Calculated properties

radium strontium selenide (RaSrSe2) (R-3m) by r²SCAN -> conventional cell volume (hexagonal axes) 423.7 Å³, number of formula units Z 3
C18H16Cl2N4O2Se2 (P-1) by r²SCAN+D3(BJ) -> conventional cell volume 481.2 Å³, number of atoms in the cell 44
GeTe3 (P4/mmm) by GGA-PBEsol -> conventional cell volume (4 atoms) 115.5 Å³, volume per atom 28.88 Å³
ClLi4N (R-3m) by r²SCAN -> conventional cell volume (hexagonal axes, Z = 3) 224.3 Å³, volume per atom 12.46 Å³